Computed values

ordered Si0.5Ge0.3Sn0.2 (#8) | DFT-r2SCAN | calculated band gap 0.28 eV
Sr5OS4 (#79), hole-type charge carriers | HSE06 with spin–orbit coupling | Seebeck coefficient at 900 K (doping 1e+18 per cm³) 745 μV/K | Seebeck coefficient at 900 K (doping 1e+19 per cm³) 547 μV/K | Seebeck coefficient at 900 K (doping 1e+20 per cm³) 352 μV/K | Seebeck coefficient at 900 K (doping 1e+21 per cm³) 175 μV/K
Ce2ScI6 (#12) | r²SCAN+rVV10 | magnetic moment 0.56 μB per atom
Na2CdCl4 (Pbam), electrons | HSE06 with spin–orbit coupling | Seebeck coefficient at 600 K (doping 1e+18 per cm³) -471 μV/K | Seebeck coefficient at 600 K (doping 1e+19 per cm³) -276 μV/K | Seebeck coefficient at 600 K (doping 1e+20 per cm³) -109 μV/K